compound, space group, method, result
Nb3 Sn1 Ti4, "P4/mmm, No. 123", r²SCAN, density of states at the Fermi energy 0.78 per eV per atom
Co5 P3 Tb1, "Pnma, No. 62", r²SCAN, E_form -0.78 eV/atom
Al12 O33 W5, "R-3c, No. 167", r²SCAN, mass per unit volume 6.38 g/cm³; decomposition energy (negative if stable) 35 meV per atom; energy of cohesion 6.40 eV/atom
Bi2 Nb3 Se6, "P6_3/mcm, No. 193", HSE06, calculated band gap 0.00 eV